Compound & Space group & Functional & Vibrational entropy S_vib at T = 50 K [J/(mol K)] & Vibrational entropy S_vib at T = 100 K [J/(mol K)] & Vibrational entropy S_vib at T = 200 K [J/(mol K)] & Vibrational entropy S_vib at T = 298 K [J/(mol K)] & Vibrational entropy S_vib at T = 600 K [J/(mol K)] & Vibrational entropy S_vib at T = 1000 K [J/(mol K)] \\
\hline
In3AsSe3 & Cm & r²SCAN+rVV10 & 55.3 & 123.9 & 223.3 & 288.4 & 407.4 & 495.6 \\